Simulation summary

With rMS-RPBEl, we obtain for PtAl in Pnma, No. 62 a formation energy per atom of -1.00 eV per atom. Measurements on PtAl (P213) find a formation enthalpy of -47.95 kcal/mol (298 K).